{"compound": "Al₈PdTi₂", "space_group": "P4/mmm, no. 123", "method": "DFT-r2SCAN", "ΔEf [eV/atom]": -0.44}
{"compound": "C₁₂GeSi₁₁", "space_group": "P31m, no. 157", "method": "HSE06+D3", "ΔEf [eV/atom]": -0.29}
{"compound": "MoV₆W₃", "space_group": "P2₁/m, no. 11", "system": "non-spin-polarized", "method": "DFT-r2SCAN", "ΔEf [eV/atom]": -0.07}
{"compound": "Cm3ReN6", "space_group": "Cmc21", "method": "DFT-r2SCAN", "ΔEf [eV/atom]": -1.00}